compound, space group, case, theory, ω at 50% κph accumulation [cm⁻¹], ω at 90% κph accumulation [cm⁻¹]
Gd3 O6 Y1, "R-3, rhombohedral", 600 K, r2SCAN, 51, 114